hexagonal Sr2CaAu6 (P6/mmm) | DFT-r2SCAN | permittivity at 633 nm (ε1) -4.3 | permittivity at 633 nm (ε2) 12
KV2TeO8 (C2/m) | DFT-r2SCAN | permittivity at 633 nm (ε1) 2.8 | permittivity at 633 nm (ε2) 1.3
monoclinic Ba2Mg3Pd2 (C2/m) | DFT-r2SCAN | permittivity at 633 nm (ε1) -7.6 | permittivity at 633 nm (ε2) 11
hexagonal LaIrGa (P-62m) | DFT-r2SCAN | permittivity at 633 nm (ε1) 0.25 | permittivity at 633 nm (ε2) 19
tetragonal ZrRhIrSn (I-4m2) | DFT-r2SCAN | permittivity at 633 nm (ε1) 12 | permittivity at 633 nm (ε2) 21
monoclinic Hf3Pd7 (C2/m) | DFT-r2SCAN | permittivity at 633 nm (ε1) 10 | permittivity at 633 nm (ε2) 20
tetragonal Sc2MgPt2 (P4/mbm) | DFT-r2SCAN | permittivity at 633 nm (ε1) -8.5 | permittivity at 633 nm (ε2) 13
tetragonal Zr3Rh5Si2 (P4/mbm) | DFT-r2SCAN | permittivity at 633 nm (ε1) 8.2 | permittivity at 633 nm (ε2) 18
tetragonal MgCo4Si6 (I-42m) | DFT-r2SCAN | permittivity at 633 nm (ε1) 12 | permittivity at 633 nm (ε2) 13
orthorhombic Y2ScSe3 (Immm) | DFT-r2SCAN | permittivity at 633 nm (ε1) -4.7 | permittivity at 633 nm (ε2) 3.1
monoclinic Sc2Pd4Au3 (C2/m) | DFT-r2SCAN | permittivity at 633 nm (ε1) 6.5 | permittivity at 633 nm (ε2) 19
tetragonal Ni5Pt2Cu (I4/mmm) | DFT-r2SCAN | permittivity at 633 nm (ε1) -17 | permittivity at 633 nm (ε2) 20
tetragonal Sr2CaPt4Ga3 (P-4m2) | DFT-r2SCAN | permittivity at 633 nm (ε1) -4.7 | permittivity at 633 nm (ε2) 9.3
tetragonal ScTi2Ni2 (P4/mbm) | DFT-r2SCAN | permittivity at 633 nm (ε1) -0.32 | permittivity at 633 nm (ε2) 17
Hf4CuGa3 (Pmm2) | DFT-r2SCAN | permittivity at 633 nm (ε1) -3.8 | permittivity at 633 nm (ε2) 12
cubic Ba4ZnNb3O12 (Im-3m) | DFT-r2SCAN | permittivity at 633 nm (ε1) 4.1 | permittivity at 633 nm (ε2) 0.15
TiPd2 (Immm) | DFT-r2SCAN | permittivity at 633 nm (ε1) 13 | permittivity at 633 nm (ε2) 19
tetragonal Sc4Mg3Hf (P4/mmm) | DFT-r2SCAN | permittivity at 633 nm (ε1) -6.0 | permittivity at 633 nm (ε2) 15
cubic TiRhPdCu (F-43m) | DFT-r2SCAN | permittivity at 633 nm (ε1) 7.9 | permittivity at 633 nm (ε2) 18
orthorhombic LaRhAl2 (Cmcm) | DFT-r2SCAN | permittivity at 633 nm (ε1) -2.6 | permittivity at 633 nm (ε2) 18
rhombohedral Pt2AgAu (R-3m) | DFT-r2SCAN | permittivity at 633 nm (ε1) -9.3 | permittivity at 633 nm (ε2) 17
orthorhombic Mg2ZnAl (Pmmm) | DFT-r2SCAN | permittivity at 633 nm (ε1) -33 | permittivity at 633 nm (ε2) 30
hexagonal YZnGe (P63/mmc) | DFT-r2SCAN | permittivity at 633 nm (ε1) 8.0 | permittivity at 633 nm (ε2) 25
Pt2ZnAl (P4/mmm) | DFT-r2SCAN | permittivity at 633 nm (ε1) -4.9 | permittivity at 633 nm (ε2) 9.6
monoclinic Ag5Au6 (C2/m) | DFT-r2SCAN | permittivity at 633 nm (ε1) -14 | permittivity at 633 nm (ε2) 4.7
orthorhombic Rh3GeBi2 (Cmc21) | DFT-r2SCAN | permittivity at 633 nm (ε1) -1.1 | permittivity at 633 nm (ε2) 20
hexagonal SrY3 (P-6m2) | DFT-r2SCAN | permittivity at 633 nm (ε1) -1.5 | permittivity at 633 nm (ε2) 19
orthorhombic Ca3Cu2Zn9 (Immm) | DFT-r2SCAN | permittivity at 633 nm (ε1) -16 | permittivity at 633 nm (ε2) 14
Zr4AlSn (I422) | DFT-r2SCAN | permittivity at 633 nm (ε1) 3.8 | permittivity at 633 nm (ε2) 18
tetragonal La2Pd4Zn3Sn (P-4m2) | DFT-r2SCAN | permittivity at 633 nm (ε1) -9.2 | permittivity at 633 nm (ε2) 15
MnPd6As (P4/mmm) | DFT-r2SCAN | permittivity at 633 nm (ε1) -1.6 | permittivity at 633 nm (ε2) 30
monoclinic CaFe5As3 (P21/m) | DFT-r2SCAN | permittivity at 633 nm (ε1) 3.1 | permittivity at 633 nm (ε2) 18